Simulation summary

Crystal	Symmetry	Theory	Remark	Result
yttrium aluminum nitride (YAl$_7$N$_8$)	Cmmm, No. 65	SevenNet-0 (machine-learned potential)	-	volume of the conventional unit cell (Z = 2) 296.5 Å³
barium vanadium ruthenium oxide (BaVRuO$_6$)	P312, No. 149	PBEsol	not the ground state	volume of the conventional unit cell (Z = 1) 127.3 Å³
Sb2O(SO4)2	C2	PBEsol	-	volume of the conventional unit cell 734.8 Å³; number of formula units Z 4
intermetallic Ti$_2$CrMo	P4/mmm, No. 123	r2SCAN	-	volume of the conventional unit cell (4 atoms) 62.01 Å³; volume per atom 15.50 Å³
Mo2CrTiN4	P-3m1	HSE06	-	volume of the conventional unit cell 74.53 Å³; number of formula units Z 1; volume per atom 9.316 Å³
intermetallic Th$_2$IrCd	Cmcm, No. 63	r2SCAN	-	volume of the conventional unit cell (16 atoms) 428.8 Å³
CsCl-type ScRu	-	PBEsol	-	volume of the conventional unit cell 31.84 Å³; number of atoms in the cell 2
InGaPAs	R3m, No. 160	LDA	-	volume of the conventional unit cell (hexagonal axes, 12 atoms) 282.7 Å³
nickel niobium oxide (Ni$_4$Nb$_2$O$_9$)	Pbcn, No. 60	r2SCAN+U	-	volume of the conventional unit cell 636.0 Å³; number of formula units Z 4
KNa$_8$V$_3$O$_3$S$_9$	P2$_1$, No. 4	HSE06	-	volume of the conventional unit cell 1062 Å³; number of formula units Z 2
intermetallic ZrAg$_2$	I4/mmm, No. 139	r2SCAN	-	volume of the conventional unit cell 113.4 Å³; number of atoms in the cell 6
rhombohedral aluminium trifluoride	-	PBEsol	-	volume of the conventional unit cell (hexagonal axes, 24 atoms) 265.9 Å³